Computed values

crystal; space group; functional; cell volume (5 atoms) [Å³]
Sc3LaN; Pm-3m, #221; PET-OMat-S (machine-learned potential); 102.1